[r2SCAN meta-GGA] tetragonal LaPtCuSn2 (space group P4/nmm): number of electrons in occupied 5d states per La atom = 2.1, centroid of the occupied La 5d PDOS (EF = 0) = -2.36 eV, number of electrons in occupied 4f states per La atom = 0.2, centroid of the occupied La 4f PDOS (EF = 0) = -1.65 eV, number of electrons in occupied 5d states per Pt atom = 9.0, centroid of the occupied Pt 5d PDOS (EF = 0) = -3.76 eV